Simulation summary

We ran DFT (r2SCAN) on SrCa7 (No. 225) and found that its number of electrons outside the atoms per formula unit is 0.61.